DFT results

Compound & Symmetry & Theory & Result \\
\hline
Pt$_9$PdNb$_2$ & P4/mmm & r2SCAN & Pd quadrupolar coupling constant C$_Q$ (absolute value) 33.8 MHz; position of the highest-frequency peak in the palladium NQR spectrum 10.1 MHz \\
Sc$_3$Cu$_2$KSe$_6$ & C2/m & r2SCAN & Cu quadrupolar coupling constant C$_Q$ (absolute value) 11.0 MHz; position of the highest-frequency peak in the copper NQR spectrum 6.10 MHz \\
Mo$_2$Cs$_2$O$_7$ & C2/m & r2SCAN+rVV10 & Mo quadrupolar coupling constant C$_Q$ (absolute value) 1.68 MHz; position of the highest-frequency peak in the molybdenum NQR spectrum 0.453 MHz \\
Ti$_3$Zr$_3$GeSi$_2$ & P$\bar{6}$2m & r2SCAN & Ti quadrupolar coupling constant C$_Q$ (absolute value) 11.6 MHz; position of the highest-frequency peak in the titanium NQR spectrum 2.34 MHz; main component V$_{zz}$ of the EFG tensor at Ge -3.09 ×10²¹ V/m²; η$_Q$(Ge) 0.00; Ge quadrupolar coupling constant C$_Q$ (absolute value) 14.6 MHz; position of the highest-frequency peak in the germanium NQR spectrum 2.44 MHz \\